PtTiO4 (space group #65)
functional: r2SCAN+D3(BJ)
cell volume V: 127.9 Å³
number of atoms in the cell: 12